Simulation summary

At the r2SCAN meta-GGA level, tetragonal CoIr3 in P4/mmm, tetragonal shows a N(EF) of 0.84 per eV per atom.
According to MACE-MPA-0 (machine-learned potential), TaRhCoZn in I-4m2 (at 10 GPa) (remark: without LO-TO splitting) has a highest Γ-point phonon frequency of 242 cm-1.